DFT results

r2SCAN+rVV10 predicts that NaAgGeS3 in #9 has a unit cell volume (24 atoms) of 524.2 Å³. DFT (PBE) predicts that YPt2Si in #63 has a unit cell volume (16 atoms) of 300.5 Å³. r2SCAN+D4 predicts that GaAl2Te3 in Cmc21 has a unit cell volume (Z = 8) of 1521 Å³ and a volume per atom of 31.69 Å³. DFT (PBEsol) gives Sr2Sn2SeS3 in #139 a unit cell volume of 415.5 Å³, a number of atoms in the cell of 16 and a volume per atom of 25.97 Å³.